DFT results

With r2SCAN, we obtain for Pu5Pt3 [No. 193] a states at the Fermi level of 0.86 per eV per atom.

Calculations on C3H10CdNO7P [No. 9] with r2SCAN+rVV10 yield an energy above hull of 112 meV/atom, a cohesive energy of 4.29 eV/atom and a density of 2.64 g/cm³.

Calculations on Li5PSe [No. 123] with PBEsol (remark: without LO-TO splitting) yield a top optical phonon of 461 cm⁻¹.

Calculations on C4HN5 [No. 14] with r2SCAN+D3(BJ) yield a mean electron mass of 2.49 electron masses.

With r2SCAN, we obtain for Cr2Ru3Ir3 [No. 6] a calculated band gap with spin-orbit coupling of 0.00 eV.

Calculations on YC [C2/m] with vdW-DF3-opt2 yield a net moment of 0.00 μB per atom.

With PBEsol, we obtain for GaAl2N3 [No. 164] (P = 4 GPa) a volume of 8.5 Å³ per atom.

With r2SCAN+rVV10, we obtain for Cs2CdTiS4 [No. 70] a hole mass (along a) of 0.90 m_e, a hole mass (along c) of 2.0 m_e and a hole mass (along b) of 6.5 m_e.

Calculations on ordered Cs0.75K0.25HO [No. 1] with PBEsol yield an energy of formation of -1.35 eV per atom.

With r2SCAN, we obtain for alpha-zirconium oxyphosphate an electronic permittivity of 3.23, an ionic permittivity of 6.46, a refractive index of 1.80, a birefringence of 0.037, a reflectance below the gap of 0.081 and an electronic polarisability of 17.6 Å³ per formula unit.

Calculations on MnFe2Ge2 [No. 51] with r2SCAN yield a plasma frequency of 1.83 eV, a rms Fermi velocity of 1.94 ×10⁵ m/s, a resistivity times mean free path of 30.8 ×10⁻¹⁶ Ω m², a lowest plasma frequency of 1.65 eV, a highest plasma frequency of 2.13 eV and a resistivity times mean free path along best axis of 24.1 ×10⁻¹⁶ Ω m².

With r2SCAN, we obtain for Gd4Au2O9 [Pbcn] a Neel temperature of 5.7 K, a mean field temperature of 8.8 K, a Curie Weiss temperature of -7.9 K, a magnon bandwidth of 0.68 meV, a fastest magnon speed of 0.26 km/s and a slowest magnon speed of 0.16 km/s.